Simulation summary

## Ta₂Co (I4/mcm, tetragonal), same cell size and shape as Ta₂Si
LAK results
calculated band gap: 0.00 eV
experiment: unstrained Ta2Co (C16, I4/mcm): band gap = 0 eV (a metal, no gap)

## ordered Sr₂AsBr₀.₅Cl₀.₅ (P2/m, monoclinic)
r2SCAN+rVV10 results
density: 4.04 g/cm³
energy above competing phases: 11 meV/atom
cohesive energy: 4.00 eV/atom